gallium tantalate in Pna2_1, No. 33, (1 0 0) face, 8.4 Å film by HSE06 -> surface electron affinity 4.07 eV
ZrTaN3 in Pnma, (001) surface, 12.0 Å film by HISS+SOC -> surface electron affinity 4.57 eV
Zn2SnGeAs4 in I-4, (110) surface, ending in As over ZnGe, from the bulk band edges by HSE06 -> surface electron affinity 4.43 eV
strontium titanium oxide in P2_1/m, No. 11, (0 1 0) face, 5.8 Å film by r²SCAN -> surface electron affinity 1.30 eV; vs expt.: SrTiO3 (perovskite, Pm-3m): surface electron affinity = 4.1 eV
CoGeTe in Pbca, (100) surface, ending in Ge over Te, from the bulk band edges by HSE06 -> surface electron affinity 4.45 eV
TaBO4 in I41/amd, (112) surface, ending in O over O and TaB, from the bulk band edges by r²SCAN -> surface electron affinity 4.15 eV
BaO3 in Aea2, No. 41, (0 1 1) face, a half-occupied layer of O termination above 2 O, from the bulk band edges by r²SCAN -> surface electron affinity 1.22 eV
Ta4Rh5Sb5 in I-4, (110) surface, ending in Sb over Rh, from the bulk band edges by HSE06 -> surface electron affinity 3.47 eV
silicon in P2_1/m, No. 11, (0 1 0) face, 3.8 Å film, hydrogen-capped by HLE16 -> surface electron affinity 3.30 eV
Ga2GeO4 in Ama2, (120) surface, ending in half a plane of O over O and Ga, from the bulk band edges by r²SCAN -> surface electron affinity 2.99 eV
Ba2ZnGe2O7 in P-421m, (101) surface, ending in O (out of GeO) over Ba, 2 O, Ge (out of GeO) and ZnO, from the bulk band edges by r²SCAN -> surface electron affinity 1.97 eV
DyAgSe2 in P212121, (010) surface, ending in Se over Se and DyAg, from the bulk band edges by r²SCAN (remark: 4f levels left out) -> surface electron affinity 4.44 eV
Sr2YAlS5 in Cmc2_1, No. 36, (1 0 0) face, Sr2YAlS5 termination above Sr2YAlS5, from the bulk band edges by r²SCAN -> surface electron affinity 2.85 eV
aragonite-type barium carbonate, (0 0 1) face, Ba termination above O, from the bulk band edges by HSE06 -> surface electron affinity -0.78 eV
Ag2InBSe4 in I-4, No. 82, (1 1 0) face, Se termination above AgIn, from the bulk band edges by HSE06 -> surface electron affinity 4.37 eV
Rb2Gd4Cu4S9 in C2/m, No. 12, (1 0 0) face, a half-occupied layer of S termination above Rb, from the bulk band edges by HSE06 -> surface electron affinity 2.81 eV
Ba2HgS3 in Pnma, No. 62, (1 0 0) face, Ba termination above S (out of HgS), Ba, S, Hg (out of HgS) and S, from the bulk band edges by r2SCAN+rVV10 -> surface electron affinity 1.38 eV
YDS in P2_1/m, No. 11, (0 1 0) face, a half-occupied layer of Y termination above 2 O, from the bulk band edges by r²SCAN -> surface electron affinity -0.48 eV
C2H6K3O8P in P-1, No. 2, (1 0 0) face, a half-occupied layer of O termination above H, from the bulk band edges by r2SCAN+rVV10 -> surface electron affinity 0.38 eV
HgCd2SeS2 in Cmc21, (100) surface, ending in HgSe over CdS, from the bulk band edges by HSE06 -> surface electron affinity 4.88 eV
AgVP2Se6 in P1, No. 1, (0 0 1) face, 3 Se termination above P, from the bulk band edges by HSE06 -> surface electron affinity 4.40 eV
MgCd4Se5 in R3m, No. 160, (11-20) face, MgCd4Se5 termination above MgCd4Se5, from the bulk band edges by r2SCAN+rVV10 -> surface electron affinity 4.74 eV
Cs2HOCl, slab cut parallel to the (010) plane, about 9 Å thick (on the ordered crystal's own axes), with K for the outermost Cs by HISS -> electron affinity 1.10 eV
LaAlWO6 in P312, No. 149, (11-20) face, 5.1 Å film by r2SCAN+D3(BJ) -> surface electron affinity 4.30 eV